Computed values

CaHf(BO3)2 [R-3], holes by r2SCAN+SOC -> Seebeck coefficient at 600 K (doping 1e+18 per cm³) 787 μV/K, Seebeck coefficient at 600 K (doping 1e+19 per cm³) 589 μV/K, Seebeck coefficient at 600 K (doping 1e+20 per cm³) 391 μV/K, Seebeck coefficient at 600 K (doping 1e+21 per cm³) 199 μV/K
yttrium hafnium nitride (Y3HfN4) [Cmmm, No. 65] by PBEsol+SOC -> phonon energy below which half of the resistivity at 77 K lies 18 meV
hafnium cobalt aluminum germanide (Hf3CoAl3Ge2) [P-62m, No. 189] by r²SCAN -> field gradient Vzz (Ge) -4.68 ×10²¹ V/m², field gradient's asymmetry (Ge) 0.00, quadrupole coupling size (Ge) 22.2 MHz, highest NQR line (Ge) 3.70 MHz
lanthanum titanium nitride (La2TiN3) [Immm, No. 71] by r²SCAN -> formation energy -1.55 eV/atom
La6IrPt2Br3 [C2/m] by r2SCAN+rVV10 -> permittivity at 633 nm (ε1) 0.55, permittivity at 633 nm (ε2) 6.5
Sr2IrO5 [Pna21] by r²SCAN -> bulk modulus 96 GPa
Hf-Mn-Co compound Hf3MnCo8 [R3m, No. 160] by r²SCAN -> states at the Fermi level 0.87 per eV per atom
Cu3POSe3 [Cm, No. 8], F incorporated on the Se sublattice, site 2a at 1.0 0 0.36 by r2SCAN with HSE06 band edges -> transition level above valence band (+1/-1) 0.40 eV, transition level below conduction band (+1/-1) 0.87 eV
Ca-Ir-Zn compound CaIr4Zn8 [I4/mmm, No. 139] by r²SCAN -> formation energy -0.36 eV/atom
Au-Ga-Sn compound Au4Ga2Sn5 [C2/m, No. 12] by r²SCAN -> volume 22.5 Å³/atom
potassium manganese titanium chloride (KMnTiCl6) [C2/c, No. 15] by r2SCAN+U+rVV10 -> field gradient Vzz (K) -0.73 ×10²¹ V/m², field gradient's asymmetry (K) 0.32, quadrupole coupling size (K) 1.06 MHz, highest NQR line (K) 0.538 MHz, field gradient Vzz (Mn) 0.55 ×10²¹ V/m², field gradient's asymmetry (Mn) 0.45
strontium copper nickel fluoride (SrCuNi2F8) [Cmmm, No. 65] by r2SCAN+U -> nearest neighbours (Cu–F) 1.94 Å, nearest neighbours (Ni–F) 2.00 Å, nearest neighbours (Sr–F) 2.34 Å
CaGe3Se4 [Pm, No. 6] by r2SCAN+rVV10 -> field gradient Vzz (Ca) 1.27 ×10²¹ V/m², field gradient's asymmetry (Ca) 0.58, quadrupole coupling size (Ca) 1.26 MHz, highest NQR line (Ca) 0.259 MHz
platinum zirconium oxide (Pt2ZrO6) [P42/mnm, No. 136] by HSE -> calculated least direct gap 2.31 eV
indium titanium aluminum arsenide (In3Ti3AlAs7) [R3m, No. 160] by HSE -> net magnetic moment 0.13 μB/atom
niobium nickel arsenide (NbNi4As2) [P42/mnm, No. 136] by r²SCAN -> plasma frequency 2.54 eV, rms Fermi velocity 2.03 ×10⁵ m/s, resistivity times mean free path 17.1 ×10⁻¹⁶ Ω m², lowest plasma frequency 2.37 eV, highest plasma frequency 2.85 eV, resistivity times mean free path along best axis 13.4 ×10⁻¹⁶ Ω m²
copper indium gallium selenide (Cu3In2GaSe6) [C2, No. 5], In-on-Ga antisite, in the growth that favours it most by r2SCAN with HSE06 band edges -> formation energy with Fermi level in mid gap -0.01 eV
Ti-Rh-Al compound TiRh3Al2 [P4/mmm, No. 123] by r²SCAN -> permittivity at 633 nm (ε1) 4.2, permittivity at 633 nm (ε2) 14
Y6PdTe2 [P-62m] by r2SCAN+rVV10 -> electrons outside the atoms per formula unit 0.11
erbium palladium phosphide (Er3Pd7P4) [C2/m, No. 12] by r²SCAN -> formation energy -1.08 eV/atom
Ba5Se4Te [Immm, No. 71] by r²SCAN -> lowest optical phonon at the zone centre (negative if imaginary) 46.48 cm⁻¹, mean electronic relative permittivity 4.885, long-wavelength refractive index (mean over directions) 2.210
thallium magnesium chloride (Tl5Mg3Cl12) [P-62m, No. 189] by r2SCAN+rVV10 -> states at Fermi level with spin-orbit coupling 0.25 per eV per atom
Cr-Pd-In compound Cr2Pd9In [P4/mmm, No. 123] by r²SCAN -> field gradient Vzz (In) 0.45 ×10²¹ V/m², field gradient's asymmetry (In) 0.00, quadrupole coupling size (In) 8.33 MHz, highest NQR line (In) 1.39 MHz
potassium gadolinium chloride (K3GdCl6) [P21/c, No. 14] by r2SCAN+rVV10 -> field gradient Vzz (Gd) 1.80 ×10²¹ V/m², field gradient's asymmetry (Gd) 0.79, quadrupole coupling size (Gd) 55.2 MHz, highest NQR line (Gd) 30.3 MHz
FePdF6 [R-3] by r2SCAN+U -> shear modulus 29.5 GPa, Young's modulus 69.0 GPa, Poisson ratio 0.17, density 4.55 g/cm³, hydrostatic bulk modulus 30.6 GPa, universal anisotropy index 3.4
Mn2P [P4/nmm] by r²SCAN -> plasma frequency 2.37 eV, rms Fermi velocity 2.44 ×10⁵ m/s, resistivity times mean free path 24.5 ×10⁻¹⁶ Ω m², lowest plasma frequency 1.24 eV, highest plasma frequency 2.77 eV, resistivity times mean free path along best axis 18.8 ×10⁻¹⁶ Ω m²
Cr-Pd-Cu compound Cr2Pd9Cu [P4/mmm, No. 123] by r²SCAN -> nearest neighbours (Pd–Cu) 2.72 Å, nearest neighbours (Pd–Pd) 2.72 Å, nearest neighbours (Cr–Pd) 2.74 Å
Y2NS [R-3m, No. 166] by r²SCAN -> wavelength (dip in reflectance) 480 nm, reflectance (dip in reflectance) 7 %
strontium yttrium fluoride (Sr2YF7) [P1, No. 1] by r²SCAN -> calculated least direct gap 7.64 eV
CaTaF7 [P21/m] by r²SCAN -> highest phonon frequency 670 cm-1, highest longitudinal phonon frequency at gamma 669 cm-1, mean phonon frequency 299 cm-1, Debye temperature of the mean phonon frequency 574 K, widest phonon gap 26 cm-1, zero point energy 55.6 meV/atom
Ni-Au-In compound NiAu5In4 [C2/m, No. 12] by r²SCAN -> field gradient Vzz (Ni) -0.87 ×10²¹ V/m², quadrupole coupling size (Ni) 3.41 MHz, highest NQR line (Ni) 1.74 MHz
Al2Te4O11 [P21/c, No. 14] by r2SCAN+D4 -> density 5.11 g/cm³, energy above competing phases 11 meV/atom